First-principles data

When Rb$_{2}$O$_{2}$H$_{2}$SeCl$_{4}$ (Cmc2$_{1}$) is calculated with r2SCAN meta-GGA, the frequency of the highest polar LO mode is 3803 cm-1.
When Cs2Li2GeO4 (P-1) is calculated with r2SCAN meta-GGA, the frequency of the highest polar LO mode is 775 cm-1.
We ran r2SCAN and r2SCAN+rVV10 on Ba$_{2}$SrIn$_{2}$As$_{4}$ (C2/m) and found that its frequency of the highest polar LO mode is 231 cm-1.
We ran r2SCAN+U on Ca$_{2}$Ni$_{3}$O$_{8}$ (C2/m) and found that its frequency of the highest polar LO mode is 725 cm-1.
We ran r2SCAN+U and HSE06 on Mn$_{3}$Fe$_{4}$V$_{6}$O$_{24}$ (P$\bar{1}$) and found that its frequency of the highest polar LO mode is 1011 cm-1.
We ran r2SCAN and r2SCAN+rVV10 on Mg5TeSe4 (I-4m2) and found that its frequency of the highest polar LO mode is 334 cm-1.
When In2S3 (Cm) is calculated with r2SCAN and r2SCAN+rVV10, the frequency of the highest polar LO mode is 331 cm-1.
We ran r2SCAN and r2SCAN+rVV10 on yellow-phase CsSnI3 (Pnma) and found that its frequency of the highest polar LO mode is 143 cm-1.
When C12H10Br2FeN2O6 (P21/c) is calculated with r2SCAN+rVV10 and HSE06, the frequency of the highest polar LO mode is 3436 cm-1.
We ran r2SCAN and r2SCAN+rVV10 on CaAg$_{2}$SnS$_{4}$ (I$\bar{4}$2m) and found that its frequency of the highest polar LO mode is 376 cm-1.
We ran r2SCAN+U and HSE06 on Zn2Mn3O8 (C2/m) and found that its frequency of the highest polar LO mode is 749 cm-1.
When Ba$_{3}$AlAs$_{3}$ (Cmce) is calculated with r2SCAN and r2SCAN+rVV10, the frequency of the highest polar LO mode is 344 cm-1.
We ran r2SCAN meta-GGA on Cs2CdP2O7 (Pnma) and found that its frequency of the highest polar LO mode is 1204 cm-1.
When MnInMoF$_{6}$ (P$\bar{3}$1c) is calculated with r2SCAN+U and HSE06, the frequency of the highest polar LO mode is 504 cm-1.
We ran r2SCAN and PBEsol+U on ScIn2CrS6 (R3) and found that its frequency of the highest polar LO mode is 361 cm-1.
We ran r2SCAN meta-GGA on HgAs$_{2}$O$_{6}$ (P$\bar{3}$1m) and found that its frequency of the highest polar LO mode is 751 cm-1.
We ran r2SCAN and r2SCAN+rVV10 on BaAs$_{2}$P (C2/m) and found that its frequency of the highest polar LO mode is 339 cm-1.
When CaCl2-type platinum dioxide is calculated with r2SCAN meta-GGA, the frequency of the highest polar LO mode is 731 cm-1.
When TiFeRhAl (F-43m) is calculated with r2SCAN meta-GGA, the frequency of the highest polar LO mode is 359 cm-1.
When bismuth nickel manganese oxide (P2$_{1}$/c) is calculated with r2SCAN+U and HSE06, the frequency of the highest polar LO mode is 628 cm-1.
We ran r2SCAN and r2SCAN+rVV10 on Ba2P7Br (P21/m) and found that its frequency of the highest polar LO mode is 481 cm-1.
When K$_{2}$Sn(NH$_{2}$)$_{6}$ (R$\bar{3}$) is calculated with r2SCAN meta-GGA, the frequency of the highest polar LO mode is 3505 cm-1.
When V$_{2}$Te$_{2}$O$_{9}$ (Fdd2) is calculated with r2SCAN meta-GGA, the frequency of the highest polar LO mode is 1009 cm-1.
When Sr$_{2}$P$_{2}$Se$_{6}$ (P2$_{1}$/c) is calculated with r2SCAN and r2SCAN+rVV10, the frequency of the highest polar LO mode is 479 cm-1.